Calculated properties

Within r2SCAN+rVV10, 189Os Mössbauer spectroscopy of OsPbAg<sub>2</sub>Cl<sub>8</sub> (space group P2/m) is found to have a δ(Os) relative to the ¹⁸⁹Ir source of 1.14 mm/s.

189Os Mössbauer spectroscopy of Os<sub>2</sub>YbP<sub>2</sub> (space group I4/mmm) was studied in r2SCAN meta-GGA, where its δ(Os) relative to the ¹⁸⁹Ir source equals 0.73 mm/s.